{"formula": "alpha-Al2B2O7Rb2", "xc": "r2SCAN", "electron mass (along [101]) [m_e]": 0.53, "electron mass (across that direction) [m_e]": 0.49}
{"formula": "F-43m InAs(110) on I4/mmm Bi2O2Te(103)", "xc": "r2SCAN+rVV10", "work of separation [J/m²]": 0.763, "shortest distance across [Å]": 2.17, "interface dipole [eV]": 0.215}
{"formula": "AgGa5S4Se4", "sg": "P-42m, tetragonal", "case": "temp. 600 K", "xc": "r2SCAN", "lattice thermal conductivity (a) [W/(m K)]": 1.8, "lattice thermal conductivity (b) [W/(m K)]": 1.8, "lattice thermal conductivity (c) [W/(m K)]": 0.59}
{"formula": "AlLi2Pd", "sg": "F-43m, cubic", "xc": "r2SCAN", "colour CIELAB (L*)": 93, "colour CIELAB (a*)": -3, "colour CIELAB (b*)": 11, "colour CIELAB (C*)": 11}
{"formula": "GePtSr", "sg": "P2_13, cubic", "xc": "HSE06", "calculated band gap [eV]": 0.00}
{"formula": "TiPd8", "sg": "I4/mmm", "case": "(001) surface, 3.9 Å film", "xc": "PBEsol", "work function [eV]": 5.03}
{"formula": "Cs2KNp3S8", "sg": "R3m, rhombohedral", "xc": "r2SCAN+rVV10", "field gradient Vzz (K) [×10²¹ V/m²]": -1.00, "field gradient's asymmetry (K)": 0.18, "quadrupole coupling size (K) [MHz]": 1.46, "highest NQR line (K) [MHz]": 0.734}
{"formula": "Se2SnTe2Zr", "sg": "Pm, monoclinic", "xc": "LDA", "density of states within about 0.4 eV of the Fermi level [states/eV per atom]": 0.385}
{"formula": "CaIrAl6", "sg": "P4/mmm", "xc": "r2SCAN", "unscreened plasma energy of free electrons [eV]": 5.25, "least unscreened plasma energy over polarisations [eV]": 4.43, "lowest plasmon [eV]": 15.37, "plasmonic quality −ε1/ε2 at 633 nm": 0.02, "sunlight absorbed by an opaque piece [%]": 37, "daylight through a 10 nm film [%]": 29}
{"formula": "Fd-3m LaRu2(100)/I4/mmm Ba2HfS4(001)", "xc": "r2SCAN+rVV10 with HSE06 band edges", "remark": "this method failed a lab check: a barrier's change between two metals on one substrate", "electron barrier [eV]": -0.71, "hole barrier [eV]": 2.34}
{"formula": "O3Ti2", "sg": "C2/c, monoclinic", "xc": "r2SCAN+U", "density [g/cm³]": 4.40, "measured": "O3Ti2 (corundum, R-3c): density = 4486 kg/m³ (calculated density)"}
{"formula": "chalcopyrite As2GeMn", "xc": "vdW-DF3-opt2", "remark": "in its own antiferromagnetic order", "magnetic moment [μB/atom]": 0.00}